{"formula": "Sr₂AlSbTe₅", "sg": "Cmc2₁, No. 36", "xc": "r2SCAN+rVV10", "vibrational entropy (50 K) [J/(mol K)]": 76.5, "vibrational entropy (100 K) [J/(mol K)]": 181.8, "vibrational entropy (200 K) [J/(mol K)]": 316.8, "vibrational entropy (298 K) [J/(mol K)]": 402.3, "vibrational entropy (600 K) [J/(mol K)]": 556.2, "vibrational entropy (1000 K) [J/(mol K)]": 670.5}